According to DFT-PBEsol, cubic Co2Nb (Fd-3m) has a unit-cell volume (Z = 8) of 292.2 Å³ and a volume per atom of 12.18 Å³.
At the revTPSS level, rhombohedral InAgTe2 (R3m) shows a unit-cell volume (hexagonal axes) of 406.6 Å³ and a number of atoms in the cell of 12.
According to DFT-HSE06, trigonal SnPbMgTe3 (P3m1) has a unit-cell volume (6 atoms) of 185.8 Å³.
According to WC, rhombohedral Ca3SO6 (R-3) has a unit-cell volume (hexagonal axes) of 335.7 Å³, a number of atoms in the cell of 30 and a volume per atom of 11.19 Å³.
At the DFT-PBEsol level, cubic FeNbSb (F-43m) shows a unit-cell volume of 204.2 Å³, a number of atoms in the cell of 12 and a volume per atom of 17.02 Å³.
According to r²SCAN+SOC, tetragonal PdRhTi4 (P4/mmm) has a unit-cell volume (6 atoms) of 93.40 Å³.
According to r²SCAN+rVV10, orthorhombic In2Cs3Sb3 (Cmcm) has a unit-cell volume (32 atoms) of 1419 Å³ and a volume per atom of 44.33 Å³.
At the CHGNet 0.3.0 (machine-learned potential) level, monoclinic CuK2F4 (P21/c) shows a unit-cell volume of 244.4 Å³, a number of atoms in the cell of 14 and a volume per atom of 17.45 Å³.
According to SOGGA11, orthorhombic Fe4ScLuC4 (F222) has a unit-cell volume of 441.1 Å³, a number of formula units Z of 4 and a volume per atom of 11.03 Å³.
According to PBE+D3(BJ), monoclinic ZrTiHfSe4Te2 (Cm) has a unit-cell volume (18 atoms) of 443.7 Å³.
At the PET-MAD-S 1.6 (machine-learned potential) level, Cd4Se3Te (Pmm2) shows a unit-cell volume of 243.1 Å³ and a number of atoms in the cell of 8.
According to SevenNet-0 (machine-learned potential), orthorhombic NbZrHf2O8 (Pmm2) has a unit-cell volume (12 atoms) of 135.8 Å³.
At the PET-MAD-S 1.6 (machine-learned potential) level, cubic AgLuFr2Br6 (Fm-3m) shows a unit-cell volume of 1408 Å³ and a number of formula units Z of 4.
According to rev-vdW-DF2, hexagonal AsSeBr (P63mc) has a unit-cell volume (6 atoms) of 156.2 Å³ and a volume per atom of 26.03 Å³.
At the PET-MAD-S 1.6 (machine-learned potential) level, cubic Tl2GeF6 (Fm-3m) shows a unit-cell volume of 624.2 Å³, a number of atoms in the cell of 36 and a volume per atom of 17.34 Å³.
According to MACE-MPA-0 (machine-learned potential), cubic TaTl3Se4 (I-43m) has a unit-cell volume (Z = 2) of 499.9 Å³.